First-principles data

Within PET-OMAD-S (machine-learned potential), Nb$_{2}$AsP [Pc] is found to have a unit cell volume of 131.2 Å³ and a number of formula units Z of 2.
Ba2TiSnS6 [Fm-3m] was studied in mBEEF, where its volume of the unit cell (40 atoms) equals 962.0 Å³.
Within PBEsol, AlB$_{3}$N$_{4}$ [P$\bar{4}$m2] is found to have a unit cell volume (8 atoms) of 55.25 Å³.
KCdCO3H [P-6m2] was studied in PBEsol, where its volume of the unit cell (Z = 1) equals 92.06 Å³.
BiNaSeTe [P3m1] was studied in PBE, where its unit cell volume (4 atoms) equals 147.9 Å³ and its volume per atom equals 36.97 Å³.
Within MACE-MPA-0 (machine-learned potential), CrVH [Cm] is found to have a unit cell volume of 54.30 Å³ and a number of formula units Z of 2.
Within PBEsol, Y$_{2}$SbTe [Fd$\bar{3}$m] is found to have a cell volume V of 1822 Å³ and a number of atoms in the cell of 64.
Within r2SCAN, CdMgSe$_{2}$ [R3m] is found to have a unit cell volume (hexagonal axes) of 330.7 Å³ and a number of atoms in the cell of 12.
Within r2SCAN, InNi$_{4}$CuSe$_{8}$ [F$\bar{4}$3m] is found to have a unit cell volume (56 atoms) of 1114 Å³.
Within r2SCAN+rVV10, Ti2Nb3Cu5 [P4/mmm] is found to have a unit-cell volume of 143.5 Å³, a number of formula units Z of 1 and a volume per atom of 14.35 Å³.
Within LDA, ZrCl [P6$_{3}$mc] is found to have a cell volume (4 atoms) of 76.74 Å³.
V$_{3}$SiN [Cmcm] was studied in r2SCAN, where its volume of the unit cell (Z = 4) equals 224.8 Å³ and its volume per atom equals 11.24 Å³.